{"formula": "Zr3PtC", "sg": "Imma", "xc": "r2SCAN", "imaginary dielectric function ε2 (interband only) at 0.5 eV": 32, "imaginary dielectric function ε2 (interband only) at 0.75 eV": 26, "imaginary dielectric function ε2 (interband only) at 1 eV": 24, "imaginary dielectric function ε2 (interband only) at 1.25 eV": 27, "imaginary dielectric function ε2 (interband only) at 1.5 eV": 24, "imaginary dielectric function ε2 (interband only) at 2 eV": 16}